Simulation summary

crystal, space group, case, functional, remark, result
Sn2CuIn, P4/mmm, -, r2SCAN-L, doubtful, mean Fermi velocity 9.973 10⁵ m/s
PdPtB, Pmn21, -, DFT (r2SCAN), -, quadrupole coupling size (B) 0.457 MHz; highest NQR line (B) 0.263 MHz
Ba3Mg9Zn2, Immm, -, DFT (r2SCAN), -, mean Bader basin volume (Ba) 33.1 Å³; mean Bader basin volume (Mg) 24.1 Å³; mean Bader basin volume (Zn) 51.4 Å³
NbBS, P-3m1, -, r2SCAN+rVV10, -, resistivity times mean free path along worst axis 576 ×10⁻¹⁶ Ω m²
AgCu2NbSe4, P-42m, vanadium at the Nb position, hybrid DFT (HSE06), -, transition level above valence band (0/-1) 1.33 eV; transition level below conduction band (0/-1) 0.69 eV
RbCrTeO6, P312, -, DFT (r2SCAN), -, electron mass (in the ab plane) 32 m_e
GaAl7P7As, Cm, "Sn at the Al position (site 1 of 7), 1 in every 14 substituted", AM05, -, calculated widest gap near the Fermi level 1.341 eV; calculated gap between filled and empty levels 0.000 eV
MnCoZn2(100), I4/mmm, 7.3 Å thick layer, DFT (r2SCAN), -, density of states within about 0.2 eV of the Fermi level 0.354 states/eV per atom; spin polarisation near the Fermi level 14.24 %; largest spin moment on one atom 4.013 μB
SrGa2Bi, P21/m, -, r2SCAN+rVV10, -, mean Bader charge (Sr) 1.37 e; mean Bader charge (Ga) -0.31 e; mean Bader charge (Bi) -0.76 e
YSbSe3, P21/m, -, Boltzmann equation in r2SCAN+rVV10, -, "share of the lattice thermal conductivity that is tunnelling between modes at 300 K by the Boltzmann equation in r2SCAN 3.51 %; mean width of the phonons, as a share of their frequency, at 300 K by the Boltzmann equation in r2SCAN 1.41 %"
Ag2In2SeSTe2, C2, -, DFT (PBEsol), -, bulk modulus 47 GPa
CoRu2Ir3, P21/m, -, DFT (r2SCAN), -, "electrons per atom (filled shells, Co 3d) 7.7; band centre from the Fermi level (filled shells, Co 3d) -2.47 eV; electrons per atom (filled shells, Ru 4d) 7.2; band centre from the Fermi level (filled shells, Ru 4d) -3.35 eV; electrons per atom (filled shells, Ir 5d) 7.8; band centre from the Fermi level (filled shells, Ir 5d) -3.86 eV"
YZnAsO, P4/nmm, -, DFT (r2SCAN), -, electron density of states mass 1.7 m_e; effective density of conduction states at 300 K 5.7e+19 per cm³; distance to the next conduction band 0.00 eV; hole mass 0.40 m_e; hole density of states mass 2.8 m_e; effective density of valence states at 300 K 1.2e+20 per cm³
cubic barium chloride, -, -, r2SCAN+rVV10, -, calculated band gap 5.98 eV
wurtzite AlN, P63mc, "interstitial Cl, in the growth that favours it most", r2SCAN with HSE06 band edges, -, formation energy with Fermi level at valence band top (charge 0) 9.05 eV
t-zirconia, -, Cr interstitial, hybrid DFT (HSE06), further charges may be stable, transition level above valence band (+5/+4) 1.27 eV; transition level below conduction band (+5/+4) 4.44 eV; transition level above valence band (+4/+3) 1.43 eV; transition level below conduction band (+4/+3) 4.29 eV; transition level above valence band (+3/+1) 3.91 eV; transition level below conduction band (+3/+1) 1.81 eV
Cr2TiNb10VO8, P4/mmm, -, DFT (r2SCAN), -, density 7.26 g/cm³; cohesive energy 6.25 eV/atom; states at Fermi level 0.534 per eV per atom
Zn5SSe3Te, R3m, -, hybrid DFT (HSE06), -, calculated band gap 1.28 eV
BiCrF6, R-3, -, DFT (r2SCAN), -, energy of formation -2.82 eV per atom
La3Co2Ge4, C2/m, -, DFT (r2SCAN), -, mean Bader basin volume (La) 22.7 Å³; mean Bader basin volume (Co) 15.3 Å³; mean Bader basin volume (Ge) 23.8 Å³
Be3BO4, P-42m, -, "a search for other structures (HSE06, from learned potentials' guesses)", -, height above the crystal of the lowest other structure that a search finds 42 meV per atom
P212121 BaGeO3(001) covered by P42/mnm TiO2(100), -, -, r2SCAN+rVV10, -, work of separation 1.12 J/m²; shortest distance across 1.96 Å; interface dipole 3.35 eV
Ti6Mn5Rh, Immm, -, DFT (r2SCAN), -, log moment slope with log volume 6.07; hydrostatic bulk modulus 105 GPa
Pb9O4Br10, P4/n, -, r2SCAN+rVV10, -, calculated least direct gap 3.17 eV; calculated band gap with spin-orbit coupling 2.54 eV
hexagonal terbium indate, P63cm, -, PBE+D3, -, energy of formation -2.62 eV per atom
MgGaSn2, P4/mmm, -, DFT (r2SCAN), -, nearest neighbours (Ga–Sn) 3.14 Å; nearest neighbours (Mg–Sn) 3.17 Å
W8Sb16O47S, P1, -, r2SCANh, -, calculated band gap with spin-orbit coupling 1.99 eV; energy above competing phases 18 meV/atom
Hf2ZrIr2In3, Amm2, -, DFT (r2SCAN), -, states at the Fermi level per eV per atom of its element (Hf 5d) 0.31; states at the Fermi level per eV per atom of its element (Zr 4d) 0.38; states at the Fermi level per eV per atom of its element (Ir 5d) 0.39; states at the Fermi level per eV per atom of its element (In 5s) 0.021; states at the Fermi level per eV per atom of its element (In 5p) 0.15
BaSn deposited on a-ZrO2, -, -, DFT (r2SCAN), a learned potential made the glass, work function of the parted electrode 2.361 eV; unrelaxed work of separation 2.121 J/m²
Tm5Ru2, C2/c, -, DFT (r2SCAN), -, states at the Fermi level per eV per atom of its element (Tm 5d) 0.68; states at the Fermi level per eV per atom of its element (Ru 4d) 0.29
RuOsS4, P21/c, -, rev-vdW-DF2, -, net moment 0.00 μB per atom
Sr3WN4, Pmn21, "W antisite on the Sr site, 4b position, fractional coordinates 0.24, 0.33, 0.5, optimal growth conditions for forming the defect", r2SCAN with HSE06 band edges, -, formation energy with Fermi level at valence band top (charge +3) 0.13 eV; formation energy with Fermi level at valence band top (charge +1) 3.67 eV; formation energy with Fermi level at valence band top (charge 0) 6.40 eV; formation energy with Fermi level at valence band top (charge -2) 12.66 eV